When the hafnium molybdenum vanadium nitride HfMo3V2N6 (space group P3m1, No. 156) is calculated with vdW-DF2, the volume of the unit cell is 127.5 Å³ and the number of atoms in the cell is 12.

We ran HSE06+D3 on the copper hafnium sulfide Cu4HfS4 (space group P-42m, No. 111) and found that its unit cell volume is 165.7 Å³ and its number of formula units Z is 1.

We ran revPBE on hexagonal-diamond germanium (space group P63/mmc, No. 194) and found that its volume of the unit cell is 100.9 Å³ and its number of atoms in the cell is 4.

We ran r2SCAN+SOC on zinc sulfide (space group P3m1, No. 156) and found that its unit-cell volume (20 atoms) is 391.3 Å³.

When Al2In3P3Sb2 (space group R3m, No. 160) is calculated with DFT (PBEsol), the unit cell volume (hexagonal axes) is 803.0 Å³ and the number of formula units Z is 3.

We ran r2SCAN meta-GGA on the yttrium rhodium phosphide YRh6P4 (space group P-6m2, No. 187) and found that its unit cell volume (11 atoms) is 155.8 Å³.

When intermetallic PdAu4Sn (space group C2/m, No. 12) is calculated with r2SCAN meta-GGA, the unit cell volume (12 atoms) is 214.2 Å³ and the volume per atom is 17.85 Å³.

When BaMnPb (space group P4/nmm) is calculated with r2SCAN meta-GGA, the cell volume (Z = 2) is 193.6 Å³.